tetragonal NiMn2Zn [P4/mmm] by r2SCAN => conventional cell volume 52.89 Å³, number of atoms in the cell 4